Calculated properties

r2SCAN+rVV10 gives Sr3CrP3 (space group Cmce, orthorhombic) a closest Cr–P contact distance of 2.34 Å and a closest Sr–P contact distance of 3.00 Å.

r2SCAN gives Li2HgSiO4 (space group I-42m, tetragonal) a closest Si–O contact distance of 1.64 Å, a closest Li–O contact distance of 1.98 Å and a closest Hg–O contact distance of 2.25 Å.

r2SCAN predicts that AgInSe2 (space group R-3m) has a closest In–Se contact distance of 2.78 Å and a closest Ag–Se contact distance of 2.87 Å.

r2SCAN predicts that Co6AlGe (space group P4/mmm) has a closest Co–Al contact distance of 2.53 Å, a nearest-neighbour Co–Co distance of 2.53 Å and a closest Co–Ge contact distance of 2.53 Å.

r2SCAN+rVV10 gives C8H24N2O4S (space group P42/nmc) a closest C–H contact distance of 1.09 Å, a closest C–N contact distance of 1.49 Å and a closest O–S contact distance of 1.49 Å.

r2SCAN+rVV10 predicts that KTlNpCl6 (space group P-31c, trigonal) has a closest Np–Cl contact distance of 2.61 Å, a closest K–Cl contact distance of 3.11 Å and a closest Tl–Cl contact distance of 3.16 Å.

r2SCAN+U gives K2LiFeCl6 (space group Fm-3m) a closest Fe–Cl contact distance of 2.39 Å, a closest Li–Cl contact distance of 2.53 Å and a closest K–Cl contact distance of 3.48 Å.

r2SCAN gives Ag2Ga3Al (space group C2/m, monoclinic) a closest Ag–Ga contact distance of 2.64 Å and a closest Ga–Al contact distance of 2.65 Å.

r2SCAN predicts that Sc5Zn2Sn (space group I4/mcm) has a closest Sc–Zn contact distance of 2.81 Å and a closest Sc–Sn contact distance of 3.02 Å.

r2SCAN predicts that MgMoPt2 (space group P4/mmm, tetragonal) has a closest Mo–Pt contact distance of 2.76 Å and a nearest-neighbour Mg–Mg distance of 2.80 Å.

r2SCAN predicts that Ag3Br2F (space group Cmc2_1, orthorhombic) has a closest Ag–F contact distance of 2.33 Å and a closest Ag–Br contact distance of 2.74 Å.

r2SCAN+rVV10 gives Ba3LaSe4 (space group Cmmm) a closest La–Se contact distance of 3.09 Å and a closest Ba–Se contact distance of 3.23 Å.

r2SCAN gives CaNi2Al3 (space group P6/mmm) a closest Ni–Al contact distance of 2.48 Å and a closest Ca–Ni contact distance of 2.81 Å.

r2SCAN+rVV10 predicts that Rb2B2S5 (space group Pnma, orthorhombic) has a closest B–S contact distance of 1.76 Å and a closest Rb–S contact distance of 3.28 Å.

r2SCAN predicts that Ba2Zn6GaAl (space group C2/m, monoclinic) has a closest Zn–Ga contact distance of 2.56 Å, a nearest-neighbour Zn–Zn distance of 2.57 Å, a closest Zn–Al contact distance of 2.58 Å and a closest Ba–Zn contact distance of 3.35 Å.

r2SCAN+rVV10 predicts that LuOCl (space group R-3m, rhombohedral) has a closest Lu–O contact distance of 2.20 Å and a closest Lu–Cl contact distance of 2.73 Å.